compound, space group, method, remark, bulk-to-shear modulus ratio, longitudinal acoustic velocity [km/s], speed of sound (transverse waves) [km/s], average acoustic velocity [km/s], Debye temperature TD [K], "κph,min [W/(m K)]", experiment
Mg3Pt4Zn, "I4/mmm, no. 139", DFT (r2SCAN), "metallic, and in good metals electrons carry most of the heat", 2.26, 4.35, 2.30, 2.57, 309, 0.82, -
Ba2GaTaO6, "R-3m, no. 166", DFT (r2SCAN), -, 2.02, 5.59, 3.05, 3.41, 422, 1.1, -
Mg2CoRuGe2, "Ibam, no. 72", DFT (r2SCAN), "metallic, and in good metals electrons carry most of the heat", 1.91, 5.35, 2.97, 3.30, 387, 0.97, -
cesium tetrachloroferrate(III), "Pnma, no. 62", r2SCAN+U+rVV10, -, 3.36, 2.46, 1.14, 1.28, 121, 0.26, -
melilite-type Y2Be2SiO7, -, DFT (r2SCAN), -, 1.78, 8.26, 4.68, 5.20, 707, 2.0, -
Sr2Mg12Au7, "P-6, no. 174", DFT (r2SCAN), "metallic, and in good metals electrons carry most of the heat", 3.10, 3.56, 1.69, 1.90, 203, 0.50, -
La6Sn3N2, "I4/mmm, no. 139", DFT (r2SCAN), "metallic, and in good metals electrons carry most of the heat", 1.97, 3.93, 2.16, 2.41, 231, 0.48, -
LaZrAl4, "F-43m, no. 216", DFT (r2SCAN), "metallic, and in good metals electrons carry most of the heat", 1.51, 6.02, 3.57, 3.96, 433, 0.99, -
La5Ge2P2, "Cmce, no. 64", r2SCAN+rVV10, "metallic, and in good metals electrons carry most of the heat", 2.30, 4.16, 2.18, 2.44, 242, 0.53, -
Pb8Fe3F24, "P-1, no. 2", r2SCAN+U, -, 2.05, 3.36, 1.83, 2.04, 248, 0.65, -
BaMg3TiN4, "Cm, no. 8", DFT (r2SCAN), -, 1.62, 7.05, 4.10, 4.55, 563, 1.5, -
Tl2Te2O5, P21/c, r2SCAN+rVV10, -, 1.71, 2.37, 1.36, 1.51, 171, 0.41, -
Y10NiAl3, "P63/mmc, no. 194", DFT (r2SCAN), "metallic, and in good metals electrons carry most of the heat", 1.85, 4.58, 2.57, 2.86, 282, 0.59, -
Sr2CoRuO6, "C2/m, no. 12", r2SCAN+U, -, 2.15, 6.65, 3.56, 3.98, 518, 1.5, -
W2Co3Ni3, "R32, no. 155", DFT (r2SCAN), "metallic, and in good metals electrons carry most of the heat", 3.56, 5.14, 2.32, 2.62, 344, 1.1, -
strontium cobaltite, "Cmc21, no. 36", r2SCAN+U, "metallic, and in good metals electrons carry most of the heat", 1.61, 6.43, 3.75, 4.16, 550, 1.5, -
WIr5, "Cmmm, no. 65", DFT (r2SCAN), "metallic, and in good metals electrons carry most of the heat", 1.65, 5.50, 3.19, 3.54, 433, 1.1, -
MgCoNiGa, F-43m, DFT (r2SCAN), "metallic, and in good metals electrons carry most of the heat", 1.73, 5.68, 3.25, 3.61, 462, 1.3, -
Mg2CdZnO4, I-42m, DFT (r2SCAN), -, 3.34, 6.10, 2.82, 3.18, 405, 1.2, -
Ba2HfS4, I4/mmm, r2SCAN+rVV10, -, 1.90, 4.64, 2.58, 2.88, 285, 0.60, -
BaRh3In2, P6/mmm, DFT (r2SCAN), "metallic, and in good metals electrons carry most of the heat", 2.01, 4.44, 2.43, 2.71, 292, 0.68, -
EuMgGe, "Pnma, no. 62", DFT (r2SCAN), "metallic, and in good metals electrons carry most of the heat", 1.37, 4.09, 2.48, 2.75, 282, 0.60, -
SrAl2S4, Fddd, DFT (r2SCAN), -, 1.69, 5.36, 3.08, 3.43, 356, 0.78, -
Ce2CrN3, Immm, DFT (r2SCAN), "metallic, and in good metals electrons carry most of the heat", 1.69, 6.51, 3.74, 4.15, 518, 1.4, -
CsYCdSe3, "Cmcm, no. 63", r2SCAN+rVV10, -, 1.51, 3.18, 1.88, 2.09, 198, 0.39, -
La4AgIn12, "Im-3m, no. 229", DFT (r2SCAN), "metallic, and in good metals electrons carry most of the heat", 1.80, 3.68, 2.08, 2.31, 231, 0.49, -
Ba2Sr6PdPt, "Fm-3m, no. 225", DFT (r2SCAN), "metallic, and in good metals electrons carry most of the heat", 1.78, 2.97, 1.68, 1.87, 155, 0.27, -
BaAg2GeS4, "I222, no. 23", DFT (r2SCAN), -, 2.34, 3.72, 1.94, 2.17, 224, 0.51, -
Y3Pt4Ga2, "C2/m, no. 12", DFT (r2SCAN), "metallic, and in good metals electrons carry most of the heat", 4.75, 3.74, 1.52, 1.72, 189, 0.51, -
cadmium telluride, "P63/m, no. 176", r2SCAN+rVV10, -, 4.61, 2.87, 1.18, 1.33, 114, 0.24, "CdTe (zinc blende, F-43m): Debye temperature 163 K (from elastic constants); CdTe (zincblende, F-43m): longitudinal speed of sound 3.4 km/s (300 K), transverse speed of sound 1.7 km/s (300 K)"
Li2ZnGe, "P63/mmc, no. 194", DFT (r2SCAN), "metallic, and in good metals electrons carry most of the heat", 1.12, 5.14, 3.28, 3.61, 425, 1.0, -
Ba2In5Al3, P-4m2, DFT (r2SCAN), "metallic, and in good metals electrons carry most of the heat", 1.88, 3.73, 2.08, 2.32, 228, 0.48, -